First-principles data

At the r²SCAN+U+rVV10 level, LiBiMnBr$_6$ [P$\bar{3}$1c] shows a m$_n$* parallel to the (001) plane of 0.74 m0 and an electron effective mass m$_e$* along the c direction of 15 m0.
At the r²SCAN+rVV10 level, CoC6O2N6H8 [C2/m] shows an electron effective mass m$_e$* along the b direction of 1.9 m0, a m$_e$* (9° from [001]) of 19 m0 and an effective mass of electrons at an angle of 9° to the normal of the (100) plane of 30 m0.
According to r²SCAN, Ac(CN$_2$)F [Cmcm] has an electron effective mass m$_e$* along the c direction of 0.70 m0, a conduction-band effective mass along a of 0.85 m0 and an electron effective mass m$_e$* along the b direction of 1.0 m0.
At the r²SCAN+U+rVV10 level, Rb$_2$Mn$_2$InCl$_7$ [I4/mmm] shows a m$_n$* parallel to the (001) plane of 1.0 m0 and an electron effective mass m$_e$* along the c direction of 1.9 m0.